Fe2Ge3O8 in No. 12, (100) slab by the study of adsorption in HSE06+D4 (starting from r²SCAN's structures) => E_ads of H2O (HSE06+D4) -0.84 eV, E_ads of NH3 (HSE06+D4) -1.10 eV, adsorption energy of H2O relative to that of NH3 at the HSE06-D4 level 0.26 eV